DFT results

Calculations on Y4MoAl3 [I4/mmm] with PET-OMat-S (machine-learned potential) yield a cell volume of 370.6 Å³, a number of formula units Z of 2 and a volume per atom of 23.16 Å³.

With PBEsol, we obtain for MgZnO2 [P-4m2] a unit cell volume (4 atoms) of 47.28 Å³ and a volume per atom of 11.82 Å³.

Calculations on Sn2SbBr [P-6m2] with LDA yield a unit cell volume of 121.3 Å³ and a number of formula units Z of 1.

With r2SCAN+rVV10, we obtain for Ac16Ga8AsN23 [P2] a cell volume of 836.2 Å³ and a number of atoms in the cell of 48.

With r2SCAN+rVV10, we obtain for TlNi2S2 [I4/mmm] a unit cell volume (Z = 2) of 178.5 Å³.

With HISS+SOC, we obtain for Ti4WRu3 [P4/mmm] a volume of the unit cell of 116.6 Å³, a number of formula units Z of 1 and a volume per atom of 14.57 Å³.

Calculations on Ta2PtC [R-3m] with r2SCAN yield a unit cell volume (hexagonal axes, Z = 3) of 170.0 Å³ and a volume per atom of 14.17 Å³.

With r2SCAN, we obtain for BaPtH6 [R-3m] a unit-cell volume (hexagonal axes) of 286.6 Å³ and a number of formula units Z of 3.

With PBEsol, we obtain for ZrTaMoSi6 [P2] a conventional cell volume (9 atoms) of 130.6 Å³.

With HSE06, we obtain for K2NiF4-type dicalcium silicate a conventional cell volume of 148.4 Å³, a number of atoms in the cell of 14 and a volume per atom of 10.60 Å³.

Calculations on indium antimonide-I with r2SCANh yield a cell volume V of 278.9 Å³ and a number of atoms in the cell of 8.

Calculations on Li2CoP4O12 [C2/c] with r2SCAN+U yield a unit-cell volume (76 atoms) of 963.7 Å³ and a volume per atom of 12.68 Å³.

With r2SCAN, we obtain for LaErO3 [Pnma] a unit cell volume (Z = 4) of 298.2 Å³ and a volume per atom of 14.91 Å³.

With r2SCAN+D3(BJ), we obtain for WSeS [C2/m] a unit cell volume (Z = 8) of 463.9 Å³.

Calculations on HgMg2ZnS2Se2 [Amm2] with MACE-MPA-0 (machine-learned potential) yield a unit cell volume (16 atoms) of 404.9 Å³.

With PBEsol+D3(BJ), we obtain for I2Br [P1] (remark: doubtful: it relaxed to a cell whose proportions differ from the given one's by over 8%) a unit cell volume (Z = 2) of 214.6 Å³.

With PBEsol, we obtain for cubic perovskite SnHfO3 a cell volume of 68.63 Å³, a number of atoms in the cell of 5 and a volume per atom of 13.73 Å³.

Calculations on GaSbS4 [P2/m] with vdW-DF3-opt2 yield a volume of the conventional unit cell of 126.4 Å³ and a number of atoms in the cell of 6.

With MACE-MPA-0 (machine-learned potential), we obtain for Ca4Pb6As6O24BrCl [P-3] a unit cell volume of 678.4 Å³ and a number of formula units Z of 1.

With PBEsol, we obtain for HfNi6Sn [P4/mmm] a unit cell volume of 99.47 Å³, a number of atoms in the cell of 8 and a volume per atom of 12.43 Å³.

Calculations on MnCo4Ni3 [P-4m2] with MEAM (force field) yield a volume of the unit cell of 89.25 Å³ and a number of formula units Z of 1.

With r2SCAN, we obtain for Li4TeO5 [P-1] a cell volume (Z = 2) of 182.2 Å³.

With r2SCAN+rVV10, we obtain for RbAg3Te2 [P-1] a volume of the unit cell of 336.6 Å³ and a number of atoms in the cell of 12.

Calculations on Pd4Cu3 [C2/m] with r2SCAN yield a unit cell volume of 193.3 Å³ and a number of formula units Z of 2.

Calculations on Cr5O12 [R-3c] with r2SCAN+U yield a unit cell volume (hexagonal axes) of 1533 Å³ and a number of atoms in the cell of 102.

Calculations on chalcopyrite magnesium germanium arsenide with PET-MAD-S 1.6 (machine-learned potential) yield a cell volume V (Z = 4) of 396.8 Å³.

With r2SCAN, we obtain for NaAlS2 [I-42d] a volume of the unit cell of 360.3 Å³ and a number of formula units Z of 4.

Calculations on Hf2ZrS2Se4 [C2/m] with r2SCAN+D3(BJ) yield a unit cell volume of 440.2 Å³ and a number of atoms in the cell of 18.

With r2SCAN, we obtain for LiPaO3 [Pm-3m] a volume of the unit cell (5 atoms) of 80.65 Å³.

Calculations on In4TeSeS2 [P3m1] with PBEsol+D3(BJ) yield a unit-cell volume of 216.2 Å³ and a number of atoms in the cell of 8.

With r2SCAN, we obtain for GeNb2SiSb2 [P-4m2] a cell volume of 112.2 Å³, a number of atoms in the cell of 6 and a volume per atom of 18.69 Å³.

Calculations on Ba3V4O13 [C2/c] with r2SCAN yield a volume of the conventional unit cell of 1350 Å³ and a number of formula units Z of 4.